First-principles data

Crystal  Symmetry  Functional  Nearest neighbours (Cu–Al) [Å]  Nearest neighbours (Cu–Zn) [Å]  Nearest neighbours (Zn–Zn) [Å]
monoclinic Cu2Zn6Al  C2/m, #12  DFT-r2SCAN  2.49  2.56  2.56